Simulation summary

crystal  symmetry  system  functional  maximum first-shell W–neighbour separation r_max [Å]  volume change [%]
TaWIr3Co3  Amm2  at 5 GPa  r²SCAN  2.749  -1.627